First-principles data

## LaNiN$_3$ (space group C2/m)
r2SCAN shifted to the HSE06 gap results
refractive index at 589 nm (nearly perpendicular to the bc plane): 2.96
refractive index at 589 nm (along b): 3.14
refractive index at 589 nm (at 7° from c): 5.05